DFT results

r2SCAN gives La$_3$Ni$_2$Ge$_2$ (space group Immm, no. 71) a ρ$_{calc}$ of 6.81 g/cm3, a decomposition energy (negative if stable) of 38 meV atom⁻¹, an E$_{coh}$ of 4.81 eV per atom and a density of states at the Fermi energy of 0.81 per eV per atom.